According to r2SCAN meta-GGA, Au3AgIn3Sb2 (I-4m2, tetragonal) (-1% equibiaxial strain in (110)) has a strain along the (110) plane normal of 1.485 %.